Calculated properties

r2SCAN meta-GGA predicts that Cu2NiO3 in Cccm has a net moment of 0.00 μB/formula unit.

r²SCAN+rVV10 gives Cd4OS3 in Pmn21 a magnetic moment per formula unit of 0.00 μB.

HSE06+D3 predicts that chalcopyrite CuAlSe2 has a total magnetic moment per formula unit of 0.00 μB.

HSE06 hybrid DFT predicts that La5P3Te in Cm has a net moment of 0.27 μB/formula unit.